Calculated properties

When ZrCu3Si2 (space group C2/m) is calculated with r²SCAN, the ε2^inter(0.5 eV) is 58, the ε2^inter(0.75 eV) is 38, the ε2^inter(1 eV) is 27, the ε2^inter(1.25 eV) is 22, the ε2^inter(1.5 eV) is 21 and the ε2^inter(2 eV) is 19. We ran r2SCAN+rVV10 on stannite-type Cu2HgGeTe4 and found that its ε2^inter(3 eV) is 13 and its ε2^inter(5 eV) is 8.7. We ran r²SCAN on MgWNi6 (space group P4/mmm) and found that its ε2^inter(3 eV) is 19 and its ε2^inter(5 eV) is 6.8. We ran r²SCAN on Sr3Pt3Ga8 (space group C2/m) and found that its ε2^inter(3 eV) is 12 and its ε2^inter(5 eV) is 6.9.